Simulation summary

Within HSE06+D3, RhTeCl (C2/m) is found to have a cell volume V of 280.2 Å³ and a number of atoms in the cell of 12.